First-principles data

Ra2InO3Cl (P4/nmm) by DFT-r2SCAN => electric field gradient V_zz at In 2.84 ×10²¹ V/m², EFG asymmetry parameter η at the In site 0.00, In quadrupolar coupling constant C_Q (absolute value) 53.0 MHz, highest In NQR frequency 8.84 MHz, electric field gradient V_zz at Cl 1.58 ×10²¹ V/m², EFG asymmetry parameter η at the Cl site 0.00